Within r2SCAN meta-GGA, CrMn2 in Fd-3m, #227 is found to have a conventional cell volume (Z = 8) of 263.8 Å³.
Within r2SCAN meta-GGA, MgHfNiZn in F-43m, #216 is found to have a conventional cell volume of 251.4 Å³, a number of atoms in the cell of 16 and a volume per atom of 15.71 Å³.
copper in I4/mmm, #139 was studied in MACE-MPA-0 (machine-learned potential), where its conventional cell volume (2 atoms) equals 24.24 Å³.
Sn3Si2Ge2C3 in Cm, #8 was studied in AM05, where its conventional cell volume (20 atoms) equals 340.6 Å³ and its volume per atom equals 17.03 Å³.
Within DFT (PBE), NiWMoAl in F-43m, #216 is found to have a conventional cell volume of 232.8 Å³ and a number of atoms in the cell of 16.
Within r2SCAN meta-GGA, LaIrSb in P6_3/mmc, #194 is found to have a conventional cell volume of 150.7 Å³ and a number of formula units Z of 2.
Within r²SCAN+rVV10, tungsten ditelluride in R3m, #160 is found to have a conventional cell volume (hexagonal axes) of 233.1 Å³ and a number of formula units Z of 3.
Within r²SCAN+D3(BJ)+SOC, TaNb2Cu6In3 in Cmmm, #65 is found to have a conventional cell volume (24 atoms) of 366.1 Å³.
Within r²SCAN+rVV10, AlTiSe3 in P2_1/m, #11 is found to have a conventional cell volume (40 atoms) of 872.8 Å³.
RuCo3PdSi10 in Imm2, #44 was studied in r2SCAN meta-GGA, where its conventional cell volume equals 407.1 Å³ and its number of formula units Z equals 2.
Within DFT (PBEsol), Hg3Se2Te in Imm2, #44 is found to have a conventional cell volume (12 atoms) of 367.8 Å³.
CsRb2As in Fm-3m, #225 was studied in SCAN+rVV10, where its conventional cell volume equals 609.2 Å³ and its number of formula units Z equals 4.
Within r²SCAN+U, TlAlTiSiO6 in I4_1/a, #88 is found to have a conventional cell volume (160 atoms) of 2571 Å³ and a volume per atom of 16.07 Å³.
Within MACE-MPA-0+D3(BJ) (machine-learned potential), TiZrO4 in R-3m, #166 is found to have a conventional cell volume (hexagonal axes) of 184.5 Å³, a number of atoms in the cell of 18 and a volume per atom of 10.25 Å³.
Within HSE06 hybrid DFT, Lu3Ga3Al2O12 in Ia-3d, #230 is found to have a conventional cell volume of 1755 Å³ and a number of formula units Z of 8.
SrGa4O7 in C2/c was studied in r²SCAN0, where its conventional cell volume (48 atoms) equals 673.0 Å³ and its volume per atom equals 14.02 Å³.
Within r2SCAN meta-GGA, W2GaSi3 in P4mm is found to have a conventional cell volume of 83.14 Å³, a number of atoms in the cell of 6 and a volume per atom of 13.86 Å³.
CaHg5 in F-43m, #216 was studied in PET-MAD-S 1.6 (machine-learned potential), where its conventional cell volume (Z = 4) equals 642.1 Å³.
Within PET-OMAD-S (machine-learned potential), YAuIn in P-62m is found to have a conventional cell volume of 199.3 Å³, a number of formula units Z of 3 and a volume per atom of 22.14 Å³.
Sr2Pt3Zn in R-3m, #166 was studied in HSE06 hybrid DFT, where its conventional cell volume (hexagonal axes, 18 atoms) equals 359.5 Å³.
Within r²SCAN+rVV10, La4Bi2AsS in Imma, #74 is found to have a conventional cell volume (Z = 4) of 1013 Å³ and a volume per atom of 31.65 Å³.
Zr2Ti2NbN5 in Immm, #71 was studied in vdW-DF-cx, where its conventional cell volume equals 215.2 Å³ and its number of formula units Z equals 2.
Within r²SCAN+SOC, Ta2NbWMo2 in Cmmm, #65 is found to have a conventional cell volume (Z = 2) of 200.2 Å³.
NiFeSi2O6 in C2/c, #15 was studied in r²SCAN+U, where its conventional cell volume (Z = 4) equals 416.4 Å³.
BeCd5S4Te2 in P3m1, #156 was studied in DFT (PBEsol), where its conventional cell volume (Z = 1) equals 309.4 Å³.
Within MACE-MPA-0 (machine-learned potential), Y2CoIr2Pd in C2/m, #12 (remark: not the ground state) is found to have a conventional cell volume of 214.6 Å³ and a number of atoms in the cell of 12.
1T-TiTe2 in P-3m1 was studied in rev-vdW-DF2, where its conventional cell volume equals 79.59 Å³ and its number of atoms in the cell equals 3.
V2SiGe in P21 was studied in r2SCAN meta-GGA, where its conventional cell volume equals 109.1 Å³ and its number of formula units Z equals 2.
Ge6Si6AsS26 in P1, #1 was studied in r²SCANh, where its conventional cell volume (78 atoms) equals 1822 Å³ and its volume per atom equals 23.36 Å³.
VMo2 in C2/m, #12 was studied in DFT (PBEsol), where its conventional cell volume equals 173.8 Å³ and its number of formula units Z equals 4.
Cs2Rb2AuI3 in Cmmm was studied in WC, where its conventional cell volume equals 763.3 Å³ and its number of formula units Z equals 2.
WVO4 in Cmmm was studied in DFT (PBE), where its conventional cell volume (12 atoms) equals 129.9 Å³.